First-principles data

compound & functional & remark & result \\
\hline
film of cubic Ba$_{3}$SnO (100) on cubic La (100), lattice match 2 & r2SCAN+rVV10 & - & work of separation 1.40 J/m²; shortest distance across 3.63 Å; contact potential 0.136 eV \\
I4/mmm In(101) on R-3c Ti2O3(0001) & r2SCAN+rVV10 & - & work of separation 1.47 J/m²; shortest distance across 2.79 Å; contact potential 0.489 eV \\
film of cubic LaP (100) on cubic YNiBi (100) & r2SCAN+rVV10 & - & work of separation 1.48 J/m²; shortest distance across 2.33 Å; interface dipole -0.50 eV \\
film of rhombohedral GeSb$_{2}$Te$_{4}$ (0001) on rhombohedral IrF$_{3}$ (01$\bar{1}$2) & r2SCAN+rVV10 & - & work of separation 1.05 J/m²; shortest distance across 2.55 Å; interface dipole -2.66 eV \\
film of orthorhombic Ba$_{2}$ZnSb$_{2}$ (010) on hexagonal CdSe (11$\bar{2}$0) & r2SCAN+rVV10 & - & work of separation 0.81 J/m²; shortest distance across 2.92 Å; interface dipole -2.43 eV \\
film of cubic La$_{2}$O$_{3}$ (110) on orthorhombic LaScO$_{3}$ (100) & r2SCAN+rVV10 & - & work of separation 1.56 J/m²; shortest distance across 2.13 Å; interface dipole -2.27 eV \\
film of hexagonal MgTe (11$\bar{2}$0) on cubic BaO (100) & r2SCAN+rVV10 & - & work of separation 0.861 J/m²; shortest distance across 1.95 Å; interface dipole 2.69 eV \\
film of hexagonal AlB$_{2}$ (0001) on α-AlAsO$_{4}$ (0001) & r2SCAN+rVV10 & this method failed a lab check: work of separation & work of separation 1.13 J/m² \\
Im-3m Ta(100) on Fm-3m MgS(100) & r2SCAN+rVV10 & this method failed a lab check: work of separation & work of separation 1.44 J/m² \\
film of hexagonal BeO (10$\bar{1}$0) on rhombohedral Ga$_{2}$O$_{3}$ (10$\bar{1}$1) & r2SCAN+rVV10 & - & work of separation 2.54 J/m²; shortest distance across 1.59 Å; interface dipole -0.25 eV \\
Pd (111) coating on La$_{2}$O$_{3}$ (0001) & r2SCAN+rVV10 & this method failed a lab check: a work of adhesion's change between two substrates & work of separation 1.26 J/m²; work of adhesion (at most twice the metal's surface energy) 1.26 J/m²; contact angle 110 degrees \\
film of orthorhombic PdGe (111) on hexagonal SrPd$_{5}$ (10$\bar{1}$0) & r2SCAN+rVV10 & - & work of separation 3.44 J/m²; shortest distance across 2.36 Å; contact potential -0.607 eV \\
Pm-3m SrMg(100) on I41/a CaZnF4(001) & r2SCAN+rVV10 & this method failed a lab check: work of separation & work of separation 1.54 J/m² \\
film of cubic YSe (100) on tetragonal ZnGeAs$_{2}$ (100) & r2SCAN+rVV10 & this method failed a lab check: work of separation & work of separation 1.29 J/m² \\
film of cubic ScAl$_{3}$ (110) on tetragonal CuGaS$_{2}$ (101) & r2SCAN+rVV10 & this method failed a lab check: work of separation & work of separation 1.71 J/m² \\
film of cubic NaCl (100) on cubic BaTe (100) & r2SCAN+rVV10 & - & work of separation 0.273 J/m²; shortest distance across 3.21 Å; interface dipole -0.432 eV \\
film of fcc Ag (100) on tetragonal YPO$_{4}$ (100), lattice match 2 & r2SCAN+rVV10 & this method failed a lab check: work of separation & work of separation 0.665 J/m² \\
film of hexagonal La$_{10}$Si$_{8}$O$_{3}$ (10$\bar{1}$0) on hexagonal Cr$_{2}$AlC (0001) & r2SCAN+rVV10 & - & work of separation 3.23 J/m²; shortest distance across 2.27 Å; contact potential -1.77 eV \\
film of tetragonal CaMoO$_{4}$ (112) on hexagonal CdS (11$\bar{2}$0) & r2SCAN+rVV10 & - & work of separation 0.66 J/m²; shortest distance across 2.44 Å; interface dipole -0.25 eV \\
film of cubic LaPb$_{3}$ (100) on cubic C (100) & r2SCAN+rVV10 & this method failed a lab check: work of separation & work of separation 2.49 J/m² \\
film of trigonal MgCl$_{2}$ (0001) on rhombohedral SbI$_{3}$ (0001), lattice match 2 & r2SCAN+rVV10 & - & work of separation 0.162 J/m²; shortest distance across 3.68 Å; interface dipole -0.0123 eV \\
film of orthorhombic RuSb$_{2}$ (010) on rhombohedral GeSb$_{2}$Te$_{4}$ (0001) & r2SCAN+rVV10 & - & work of separation 0.329 J/m²; shortest distance across 3.16 Å; interface dipole 0.171 eV \\
film of cubic SrO (100) on trigonal Cs$_{2}$PtC$_{2}$ (10$\bar{1}$0) & r2SCAN+rVV10 & - & work of separation 0.234 J/m²; shortest distance across 3.24 Å; interface dipole 0.668 eV \\
film of trigonal TiSe$_{2}$ (0001) on orthorhombic AlGaN$_{2}$ (010) [wurtzite (10-10)] & r2SCAN+rVV10 & this method failed a lab check: work of separation & work of separation 0.541 J/m² \\